{"formula": "AgKO", "sg": "I4/mmm", "xc": "HSE06 hybrid DFT", "formation enthalpy [eV per atom]": -0.77}
{"formula": "AcLa2Rb3Te6", "sg": "C2/m", "xc": "r2SCAN shifted to the HSE06 gap+SOC", "calculated energy difference ΔE (absorption onset minus band gap) [eV]": 0.47, "absorption threshold for vertical transitions at α = 10 μm⁻¹ [eV]": 2.78, "direct absorption coefficient at 589 nm [per μm]": 0.00, "ideal PCE at 0.5 μm absorber thickness (direct transitions only) [%]": 8.9}
{"formula": "Fd-3m C(111) on Fm-3m K2Se(111)", "xc": "r2SCAN+rVV10", "shortest nearest-neighbor distance across the interface [angstrom]": 2.02}
{"formula": "CuLiCsBr4", "sg": "P-1", "xc": "r2SCAN+rVV10", "energy above the hull (EAH) [meV per atom]": 46, "E_coh [eV per atom]": 3.03, "crystallographic density Dx [g cm⁻³]": 4.16}
{"formula": "C16H18Cl2O2Sn", "sg": "P-1", "xc": "r2SCAN+rVV10 shifted to the HSE06 gap", "absorption threshold for vertical transitions at α = 1 μm⁻¹ [eV]": 4.34, "calculated energy difference ΔE (absorption onset minus band gap) [eV]": 0.09, "absorption threshold for vertical transitions at α = 10 μm⁻¹ [eV]": 4.40, "direct absorption coefficient at 589 nm [per μm]": 0.00, "ideal PCE at 0.5 μm absorber thickness (direct transitions only) [%]": 0.0}
{"formula": "Sc12Co6Ge", "sg": "Im-3", "xc": "r2SCAN meta-GGA", "Ge 4p orbital occupancy per atom": 3.6, "Ge 4p-band center vs. EF (occupied states) [eV]": -2.37}
{"formula": "Pt3Hf3Sb4", "sg": "I-43d", "xc": "r2SCAN meta-GGA", "shortest Pt–Sb bond length [angstrom]": 2.67, "shortest Hf–Pt bond length [angstrom]": 2.88}
{"formula": "Ta2HfN4", "sg": "Cmcm", "xc": "r2SCAN meta-GGA", "density of states at the Fermi energy including spin-orbit interaction [per eV per atom]": 0.36, "atomization energy per atom with SOC [eV per atom]": 7.18}
{"formula": "CeRb3Sb2Te6", "sg": "C2/m", "xc": "r2SCAN+rVV10", "formation enthalpy [eV per atom]": -0.95}
{"formula": "hexagonal C(0001)/tetragonal Ba2PbO4(101) interface, coincidence cell 2", "xc": "r2SCAN+rVV10", "shortest nearest-neighbor distance across the interface [angstrom]": 2.76, "interfacial dipole shift [eV]": -0.0455}
{"formula": "tetragonal perovskite CrSrO3", "xc": "r2SCAN+U", "ħω_p [eV]": 2.47, "root-mean-square Fermi velocity [×10⁵ m/s]": 2.09, "ρλ [×10⁻¹⁶ Ω m²]": 18.9, "minimum plasma frequency [eV]": 0.54, "maximum plasma frequency [eV]": 3.00, "ρλ along the most favorable axis [×10⁻¹⁶ Ω m²]": 12.9}
{"formula": "chalcopyrite GaAs0.5P0.5", "sg": "I-42d", "case": "Mg dopant on a Ga site", "xc": "HSE06 hybrid DFT", "trap level Et − Ev (0/-) [eV]": 0.04, "trap depth Ec − Et (0/-) [eV]": 2.02}
{"formula": "TaZrCr2O8", "sg": "Cmmm", "xc": "r2SCAN+U", "absorption cross section per particle volume (C_abs/V) for a small sphere immersed in water, 400 to 700 nm [μm²/μm³]": 1.7, "absorption cross section per particle volume (C_abs/V) for a small sphere immersed in water, 700 to 1350 nm [μm²/μm³]": 4.0}
{"formula": "Ba(IO3)2", "sg": "Pa-3", "xc": "r2SCAN meta-GGA", "crystallographic density Dx [g cm⁻³]": 3.86, "decomposition energy ΔEd (compound minus competing phases) [meV per atom]": 96, "E_coh [eV per atom]": 3.44, "measured": "Ba(IO3)2 (C2/c): density = 5.23 g/cm³ (293 K)"}
{"formula": "Mn5FeCo4", "sg": "P4/mmm", "case": "(110) surface, 4.0 Å film", "xc": "r2SCAN meta-GGA", "E_vac − EF [eV]": 3.90}
{"formula": "cubic Ag(100)/rhombohedral TlBiTe2(10-14) interface", "xc": "r2SCAN+rVV10", "shortest nearest-neighbor distance across the interface [angstrom]": 2.81, "interfacial dipole shift [eV]": 0.133}